Simulation summary

MnSeO$_{4}$·H$_{2}$O (No. 15), temperature: 300 K
functional: r2SCAN+U
constant-volume volumetric heat capacity ρc_v: 2.27 MJ/(m³ K)

SbB$_{3}$O$_{6}$ (No. 5), temperature: 600 K
functional: DFT-r2SCAN
constant-volume volumetric heat capacity ρc_v: 3.03 MJ/(m³ K)

Sr$_{2}$CoNbO$_{6}$ (No. 225), temperature: 600 K
functional: r2SCAN+U
constant-volume volumetric heat capacity ρc_v: 3.28 MJ/(m³ K)

BaZn$_{2}$(BO$_{3}$)$_{2}$ (No. 19), temperature: 300 K
functional: DFT-r2SCAN
constant-volume volumetric heat capacity ρc_v: 2.22 MJ/(m³ K)

A-site-ordered perovskite Fe4Cu3TbO12, at 300 K
functional: r2SCAN+U
constant-volume volumetric heat capacity ρc_v: 3.17 MJ/(m³ K)
cubic anharmonicity of the forces at classical thermal amplitudes as a percentage of the harmonic term: 14

SrSiF$_{6}$ (No. 166), temperature: 600 K
functional: DFT-r2SCAN
constant-volume volumetric heat capacity ρc_v: 3.29 MJ/(m³ K)
cubic anharmonicity of the forces at classical thermal amplitudes as a percentage of the harmonic term: 19

CaFeSn(PO$_{4}$)$_{3}$ (No. 161), temperature: 300 K
functional: r2SCAN+U
constant-volume volumetric heat capacity ρc_v: 2.09 MJ/(m³ K)

CrVMoO$_{7}$ (No. 2), temperature: 600 K
functional: r2SCAN+U
constant-volume volumetric heat capacity ρc_v: 2.66 MJ/(m³ K)